the Wannier-Mott model (on r²SCAN's masses and permittivity) predicts that 2H-MoSe2 (space group P63/mmc, no. 194) has an exciton binding energy Eb (Wannier–Mott model) of 0.042 eV and an exciton Bohr radius (Wannier-Mott model) of 13.9 Å.
the Wannier-Mott model (on r²SCAN's masses and permittivity) predicts that Cs6Te2ClF (space group Fm-3m, no. 225) has an exciton binding energy Eb (Wannier–Mott model) of 0.202 eV and an exciton Bohr radius (Wannier-Mott model) of 9.8 Å.
the Wannier-Mott model (on r²SCAN's masses and permittivity) gives LiCuS (space group Cmme) an exciton binding energy Eb (Wannier–Mott model) of 0.178 eV and an exciton Bohr radius (Wannier-Mott model) of 7.5 Å.